r2SCAN+rVV10 gives P63mc BeO(11-20) on R-3m KErTe2(10-14) a W_sep of 0.371 J m⁻², a shortest interfacial contact distance of 2.81 Å and a dipole potential step across the interface of -0.120 eV.

r2SCAN+rVV10 predicts that a Tl(0001)/NaI(100) stack (remark: this method failed a lab check: work of separation) has a W_sep of 0.284 J m⁻².

r2SCAN+rVV10 predicts that a ScAl3N4(010) [wurtzite (11-20)]/CuScO2(10-10) stack has a W_sep of 1.57 J m⁻², a shortest interfacial contact distance of 1.75 Å and a dipole potential step across the interface of -0.113 eV.

r2SCAN+rVV10 gives a TiO2(112) [I4_1/amd]/CaGeN2(001) stack a W_sep of 2.43 J m⁻², a shortest interfacial contact distance of 1.80 Å and a dipole potential step across the interface of 1.19 eV.

r2SCAN+rVV10 gives a Sc5Si3(0001)/Ti2AlN(0001) stack a W_sep of 3.83 J m⁻², a shortest interfacial contact distance of 2.59 Å and a contact potential difference (CPD) of -0.655 eV.

r2SCAN+rVV10 predicts that Ag(111) deposited on WO3(001) (remark: this method failed a lab check: a work of adhesion's change between two substrates) has a W_sep of 0.66 J m⁻², a work of adhesion (capped at twice the metal surface energy) of 0.66 J m⁻² and a Young–Dupré contact angle of 118 °.

r2SCAN+rVV10 predicts that a ScNbO4(010)/RuIn3(001) stack has a W_sep of 0.69 J m⁻², a shortest interfacial contact distance of 2.28 Å and a dipole potential step across the interface of -0.41 eV.

r2SCAN+rVV10 gives P42/mnm MgSb2O6(100) on Fm-3m PbSe(100) a W_sep of 0.55 J m⁻², a shortest interfacial contact distance of 2.28 Å and a dipole potential step across the interface of 1.48 eV.

r2SCAN+rVV10 predicts that a RhTe(10-10)/Ba2ZnAs2(010) stack (remark: this method failed a lab check: work of separation) has a W_sep of 0.66 J m⁻².

r2SCAN+rVV10 gives a Sr2PdO3(001)/Si3Ge(210) [diamond structure (310)] stack, coincidence cell 2 a W_sep of 1.03 J m⁻², a shortest interfacial contact distance of 1.64 Å and a dipole potential step across the interface of -2.42 eV.

r2SCAN+rVV10 gives Fm-3m SrF2(111) on I4/mmm XeF2(110) a W_sep of 0.226 J m⁻², a shortest interfacial contact distance of 2.69 Å and a dipole potential step across the interface of 0.295 eV.

r2SCAN+rVV10 gives Fm-3m LaS(100) on Fd-3m TiW(100) [bcc (100)] a W_sep of 1.73 J m⁻², a shortest interfacial contact distance of 2.50 Å and a contact potential difference (CPD) of -1.75 eV.

r2SCAN+rVV10 predicts that a ZnPdF6(0001)/MgCN2(01-12) stack has a W_sep of 0.760 J m⁻², a shortest interfacial contact distance of 1.97 Å and a dipole potential step across the interface of 2.57 eV.

r2SCAN+rVV10 gives a Ca4Bi2O(001)/LuVO4(110) stack a W_sep of 0.69 J m⁻², a shortest interfacial contact distance of 2.29 Å and a dipole potential step across the interface of -0.69 eV.

r2SCAN+rVV10 predicts that I-4 Ni3P(100) on I4/mmm K2HgO2(001) (remark: this method failed a lab check: work of separation) has a W_sep of 0.773 J m⁻².

r2SCAN+rVV10 predicts that Ag(001) on Mg2SiO4(100) (olivine structure) (remark: this method failed a lab check: a work of adhesion's change between two substrates) has a W_sep of 0.850 J m⁻², a work of adhesion (capped at twice the metal surface energy) of 0.848 J m⁻² and a Young–Dupré contact angle of 110 °.

r2SCAN+rVV10 gives Re(0001) deposited on W-terminated WC(0001) a W_sep of 5.76 J m⁻², a work of adhesion (capped at twice the metal surface energy) of 5.76 J m⁻², a Young–Dupré contact angle of 37.1 ° and an interlayer distance at the interface of 2.31 Å.

r2SCAN+rVV10 gives Sb(0001) deposited on rutile-structured SiO2(100) (remark: this method failed a lab check: a work of adhesion's change between two substrates) a W_sep of 0.210 J m⁻², a work of adhesion (capped at twice the metal surface energy) of 0.211 J m⁻² and a Young–Dupré contact angle of 107 °.

r2SCAN+rVV10 gives Pd(001) deposited on Nb2O5(100) (remark: this method failed a lab check: a work of adhesion's change between two substrates) a W_sep of 1.21 J m⁻², a work of adhesion (capped at twice the metal surface energy) of 1.21 J m⁻² and a Young–Dupré contact angle of 115 °.

r2SCAN+rVV10 predicts that an Al(100)/BaO2(001) stack (remark: this method failed a lab check: work of separation) has a W_sep of 5.20 J m⁻².

r2SCAN+rVV10 gives Ir(111) deposited on La-terminated La2SiO5(010) (remark: this method failed a lab check: a work of adhesion's change between two substrates) a W_sep of 1.04 J m⁻², a work of adhesion (capped at twice the metal surface energy) of 1.04 J m⁻² and a Young–Dupré contact angle of 130 °.

r2SCAN+rVV10 gives a CuAlTe2(110)/CsCl(110) stack a W_sep of 0.31 J m⁻², a shortest interfacial contact distance of 2.26 Å and a dipole potential step across the interface of 3.16 eV.

r2SCAN+rVV10 gives Cmcm CrB(111) on F-43m BeS(100), fit 2 (remark: this method failed a lab check: work of separation) a W_sep of 1.16 J m⁻².

r2SCAN+rVV10 predicts that a Cs2ZrCl6(110)/Lu2Ti2O7(110) stack has a W_sep of 0.531 J m⁻², a shortest interfacial contact distance of 2.81 Å and a dipole potential step across the interface of 0.0555 eV.